DFT results

Task: estimate the r²SCAN shifted to the HSE06 gap result for KBaVO4 in Pnma.
Answer: refractive index in the long-wavelength limit 1.84, electronic dielectric constant 3.39, real refractive index (589 nm) 1.88, birefringence Δn at long wavelengths 0.005, Δn at 589 nm 0.004 and Abbe number Vd 34

Task: estimate the r²SCAN result for calcium thioaluminate in Cccm.
Answer: Al 3p PDOS per atom integrated over occupied states 1.6, S 3p PDOS per atom integrated over occupied states 4.9 and DOS-weighted average of E − E_VBM over occupied S 3p states -1.88 eV

Task: estimate the r²SCAN result for Cs2PbSi in I4_1cd.
Answer: K0 12 GPa

Q: What does HSE06 give for a N_O center in m-hafnium oxide?
A: The metastable transition level ε(+4/+3) measured from the VBM is 1.31 eV, the metastable transition level ε(+4/+3) measured down from the CBM is 4.37 eV, the metastable transition level ε(+3/+2) measured from the VBM is 1.21 eV, the metastable transition level ε(+3/+2) measured down from the CBM is 4.48 eV, the metastable transition level ε(+2/+1) measured from the VBM is 1.81 eV and the metastable transition level ε(+2/+1) measured down from the CBM is 3.87 eV.